Computed values

formula  symmetry  method  volume of the unit cell [Å³]  number of formula units Z  volume per atom [Å³]
SnInAu  F-43m  N12  291.7  4  24.31